[r²SCAN] Ca2STe (P4/mmm): unit cell volume (4 atoms) = 112.7 Å³
[rev-vdW-DF2] SrGaN (P4/nmm): unit cell volume (6 atoms) = 112.0 Å³
[SevenNet-l3i5 (machine-learned potential)] HfZr2NbO8 (Pmm2): unit cell volume = 138.5 Å³, number of atoms in the cell = 12, volume per atom = 11.54 Å³
[r²SCAN] B2AsN (R3m): unit cell volume (hexagonal axes, 24 atoms) = 234.0 Å³
[HSE06] RhNbO4 (I41md): unit cell volume (Z = 4) = 265.7 Å³
[r²SCAN] Sc2PCl (Fmmm): unit cell volume (32 atoms) = 652.0 Å³
[LAK] Cs2RbK6P3 (P-3m1): unit cell volume = 389.5 Å³, number of formula units Z = 1, volume per atom = 32.46 Å³
[r²SCAN] Sc3FeGe3 (C2/m): unit cell volume (28 atoms) = 502.6 Å³
[rVV10] GaAsP2S6 (R3): unit cell volume (hexagonal axes) = 697.3 Å³, number of atoms in the cell = 30
[PET-OMat-S (machine-learned potential)] Sr2MnHgO2Se2 (Cm): unit cell volume = 374.5 Å³, number of atoms in the cell = 16, volume per atom = 23.40 Å³
[HSE06] Zn5CdS5Se (P2): unit cell volume = 255.9 Å³, number of atoms in the cell = 12
[r²SCAN] LiScO2 (I41/amd): unit cell volume = 161.8 Å³, number of formula units Z = 4